First-principles data

[r2SCAN+D3(BJ)] monoclinic MoTi₃S₄Se₂Te₂ (Cm, monoclinic) (remark: another spin order may be lower): total magnetic moment = 2.00 μB per formula unit
[r²SCAN] monoclinic strontium hafnium titanium oxide (Sr₂HfTiO₆) (P2₁, monoclinic): net magnetic moment = 0.00 μB/formula unit
[r²SCAN] Y2Cu2Hg (Cmmm): total spin moment per formula unit = 0.00 μB
[r²SCAN] monoclinic BaSb₂Co₂O₇ (C2, monoclinic): total spin moment per formula unit = 0.00 μB
[r2SCAN+rVV10] MgTeO3 (P6322): net moment per formula unit = 0.00 μB
[v2-sregTM] tetragonal V-Mn-Ir compound VMnIr₂ (P4/mmm, tetragonal) (remark: doubtful; other calculations of this phase find no net moment): net moment per formula unit = 1.61 μB
[r2SCAN+rVV10] cubic Sc₃Te₃Se (I4₁32, cubic): magnetic moment = 0.00 μB per formula unit
[r²SCAN] tetragonal Mn-Fe-Pd compound Mn₃FePd₂ (P4/mmm, tetragonal) (remark: another spin order may be lower): net magnetic moment = 14.89 μB/formula unit
[r²SCAN] Sr2NiFeO6 (P4/mmm): magnetic moment = 4.3 μB/formula unit
[PBEsol+SOC] tetragonal BiGd₄SbN₄ (P4/mmm, tetragonal) (remark: another spin order may be lower): magnetic moment per formula unit = 24.98 μB
[r²SCAN] AgMnF6 (P-1) (remark: the magnetic order is undecided): net moment per formula unit = 2.0 μB
[HSE06] monoclinic NbCdLaSrO₆ (P2₁, monoclinic): net moment per formula unit = 0.00 μB
[r²SCAN] monoclinic Co₂Ba₃Si₄O₁₄ (C2, monoclinic) (remark: another spin order may be lower): total magnetic moment = 6.00 μB/formula unit
[revTPSS] spinel Cr₂MgO₄ (remark: in its own antiferromagnetic order): net moment per formula unit = 0.00 μB
[r2SCAN+rVV10] monoclinic Sr-Ca-Ir compound Sr₃Ca₂Ir (C2/c, monoclinic): total magnetic moment = 0.19 μB per formula unit
[HSE06] CuCo7 (P-6m2) (remark: doubtful: the cell isn't fully relaxed; another spin order may be lower): magnetic moment = 14.43 μB/formula unit